Computed values

Compound & Space group & Functional & Result \\
\hline
GeMnNi2O6 & R3 & r²SCAN+U & formation energy -1.7 eV/atom \\
AlGaAs (Al content 62.5%)/GaAsP (P content 18.75%) heterostructure, strained to GaAs (001) & - & HSE06 + spin-orbit coupling & electron barrier from the first layer into the second -0.192 eV; hole barrier from the first layer into the second -0.303 eV; calculated first layer's gap 1.955 eV; calculated second layer's gap 1.459 eV \\